{"compound": "Sc3BiO", "space_group": "Pm-3m", "system": "(110) surface", "method": "r2SCAN+rVV10", "work function [eV]": 3.41}
{"compound": "tetragonal CsAg2AsO4", "space_group": "#121", "method": "r2SCAN shifted to the HSE06 gap", "refractive index at long wavelengths": 1.89, "electronic permittivity": 3.58, "refractive index at 589 nm": 1.94, "birefringence at long wavelengths": 0.031, "birefringence at 589 nm": 0.035, "onset of direct absorption at 1 per μm [eV]": 3.21}
{"compound": "InxMo1−xN (x = 0.875)", "space_group": "#186", "system": "random alloy", "method": "r²SCAN", "formation energy [eV per atom]": -0.04}
{"compound": "trigonal SrMoSbO6", "space_group": "#163", "method": "r2SCAN+U", "hole mass (in the ab plane) [m_e]": 3.7}
{"compound": "monoclinic Cu2HgSiSe3S", "space_group": "#8", "system": "Se vacancy (VSe), crystallographic site 2a located at 0.64, 0, 0.21", "method": "r2SCAN with HSE06 band edges", "transition level above valence band (+2/0) [eV]": 0.09, "transition level below conduction band (+2/0) [eV]": 0.99, "transition level above valence band (0/-1) [eV]": 0.94, "transition level below conduction band (0/-1) [eV]": 0.13}
{"compound": "AlB2-type NbB2", "space_group": "P6/mmm", "system": "(10-11) surface", "method": "r²SCAN", "work function [eV]": 4.36, "expt.": "NbB2 (P6/mmm): work function = 3.65 eV (probably effective work function, type uncertain, thermionic emission)"}
{"compound": "tetragonal WMoCr2", "space_group": "#123", "method": "r²SCAN", "states at Fermi level with spin-orbit coupling [per eV per atom]": 0.45}
{"compound": "orthorhombic Mg6PtCu2", "space_group": "#71", "method": "r²SCAN", "width of hyperbolic range [eV]": 0.00, "mean interband ε2 from 800 to 2500 nm": 62}
{"compound": "tetragonal Cs2TeCl4Br2", "space_group": "#139", "system": "(100) slab, film thickness 11.3 Å", "method": "GGA-PBEsol", "surface electron affinity [eV]": 3.97}
{"compound": "monoclinic Rb2CmO3", "space_group": "#12", "method": "r²SCAN", "mean Bader basin volume (Rb) [Å³]": 24.2, "mean Bader basin volume (Cm) [Å³]": 16.8, "mean Bader basin volume (O) [Å³]": 16.1}
{"compound": "gamma-Si3N4", "space_group": "#227", "system": "native Si interstitial (Si_i), at the chemical potential limit most favorable to the defect", "method": "r2SCAN with HSE06 band edges", "formation energy with Fermi level at valence band top (charge +4) [eV]": -1.49, "formation energy with Fermi level at valence band top (charge +2) [eV]": 3.12, "formation energy with Fermi level at valence band top (charge +1) [eV]": 7.20, "formation energy with Fermi level at valence band top (charge 0) [eV]": 10.87, "formation energy with Fermi level at valence band top (charge -1) [eV]": 15.59}
{"compound": "trigonal Mg3Cu2Zn2P4", "space_group": "#164", "method": "r2SCAN with spin–orbit coupling", "remark": "The undoped crystal's own electrons and holes change the coefficient by 10 μV/K or more up to 10²⁰ per cm³ at 300 K, up to 10²⁰ at 600 K and up to 10²⁰ at 900 K, and the second set's often at heavier doping and lower temperature too. Those values, of which some even have their sign reversed, hang on the overlap, and on giving electrons and holes the same relaxation time. r2SCAN can close a real gap. HSE06 gives these bands a gap of 0.13 eV", "undoped conductivity over relaxation time (a, 300 K) [×10¹⁸ per Ω m s]": 18, "undoped conductivity over relaxation time (a, 600 K) [×10¹⁸ per Ω m s]": 22, "undoped conductivity over relaxation time (a, 900 K) [×10¹⁸ per Ω m s]": 27, "undoped conductivity over relaxation time (c, 300 K) [×10¹⁸ per Ω m s]": 6.8, "undoped conductivity over relaxation time (c, 600 K) [×10¹⁸ per Ω m s]": 9.1, "undoped conductivity over relaxation time (c, 900 K) [×10¹⁸ per Ω m s]": 12}
{"compound": "monoclinic Cs2InGaSe4", "space_group": "#5", "method": "optB88-vdW", "formation energy [eV per atom]": -0.98}
{"compound": "monoclinic Sr2PbH8", "space_group": "#12", "method": "optB88-vdW", "remark": "doubtful: it includes the strain energy of another functional's geometry", "formation energy [eV per atom]": -0.13}
{"compound": "AgAl3O5", "space_group": "P21/m", "method": "r²SCAN", "volume [Å³ per atom]": 9.9}
{"compound": "CaAl2O(BO3)2", "space_group": "R-3c", "system": "La on Ca's site", "method": "r2SCAN with HSE06 band edges", "zero phonon line (hole capture at charge 0) [eV]": 5.69, "relaxation energy (hole capture at charge 0) [eV]": 2.18, "mean phonon energy (hole capture at charge 0) [meV]": 87, "classical barrier to nonradiative capture (hole capture at charge 0) [eV]": 1.42, "emission peak if radiative (hole capture at charge 0) [eV]": 3.52, "emission width at 300 K (hole capture at charge 0) [eV]": 1.06}